DFT results

FeMn4Rh5 (P4/mmm) | r2SCAN meta-GGA | color coordinate L*: 79 | color coordinate a*: -1 | CIELAB yellow-blue coordinate b*: 4 | chroma C*: 4
Pd2PrSi2 (I4/mmm) | r2SCAN meta-GGA | color coordinate L*: 75 | color coordinate a*: 1 | CIELAB yellow-blue coordinate b*: 15 | chroma C*: 15
Au3Ca3Zn2 (Cmcm) | r2SCAN meta-GGA | color coordinate L*: 85 | color coordinate a*: 2 | CIELAB yellow-blue coordinate b*: 1 | chroma C*: 3
Ag2Ga8Pt (C2/m) | r2SCAN meta-GGA | color coordinate L*: 88 | color coordinate a*: -1 | CIELAB yellow-blue coordinate b*: 0.00 | chroma C*: 1
Cu5NiPd4 (P4/mmm) | r2SCAN meta-GGA | color coordinate L*: 83 | color coordinate a*: 1 | CIELAB yellow-blue coordinate b*: 4 | chroma C*: 4
AuGe3Pt4Y2 (P-4m2) | r2SCAN meta-GGA | color coordinate L*: 71 | color coordinate a*: 7 | CIELAB yellow-blue coordinate b*: 1 | chroma C*: 7
La2Cu2Zn (Cmmm) | r2SCAN meta-GGA | color coordinate L*: 83 | color coordinate a*: -1 | CIELAB yellow-blue coordinate b*: 9 | chroma C*: 9
InZn3Zr12 (P4/mmm) | r2SCAN meta-GGA | color coordinate L*: 81 | color coordinate a*: 1 | CIELAB yellow-blue coordinate b*: 6 | chroma C*: 6
AlC2InTi4 (P-6m2) | r2SCAN meta-GGA | color coordinate L*: 75 | color coordinate a*: -1 | CIELAB yellow-blue coordinate b*: 2 | chroma C*: 3
GaHfPd6 (P4/mmm) | r2SCAN meta-GGA | color coordinate L*: 81 | color coordinate a*: 0.00 | CIELAB yellow-blue coordinate b*: -4 | chroma C*: 4
Al2Ca3Ge3 (Cmcm) | r2SCAN meta-GGA | color coordinate L*: 76 | color coordinate a*: -2 | CIELAB yellow-blue coordinate b*: -5 | chroma C*: 5
GePt4Sc2Si (Amm2) | r2SCAN meta-GGA | color coordinate L*: 76 | color coordinate a*: 0.00 | CIELAB yellow-blue coordinate b*: -2 | chroma C*: 2